Crystal  Space group  Theory  Result
zinc-blende BiGa  -  PBEsol+SOC  unit cell volume 257.7 Å³; number of formula units Z 4
wurtz-stannite CdCu<sub>2</sub>S<sub>4</sub>Si  -  MS2  unit cell volume 304.8 Å³; number of formula units Z 2
O<sub>3</sub>ScY  P3m1, no. 156  MACE-MPA-0+D3(BJ) (machine-learned potential)  unit cell volume (Z = 1) 61.88 Å³
Ga<sub>3</sub>PtSr  I4mm, no. 107  HSE06  unit cell volume 206.7 Å³; number of atoms in the cell 10; volume per atom 20.67 Å³